Computed values

| Formula | Symmetry | Functional | E above hull [meV per atom] | Cohesion energy [eV atom⁻¹] | Density of states at the Fermi level [per eV per atom] | Bare Sommerfeld coefficient [mJ/(mol K²)] | ρ_calc [g/cm³] | Formation energy with SOC [eV atom⁻¹] |
|---|---|---|---|---|---|---|---|---|
| HfVMo | Imma | r²SCAN | 0.0 | 5.70 | 1.11 | 7.86 | 10.62 | -0.146 |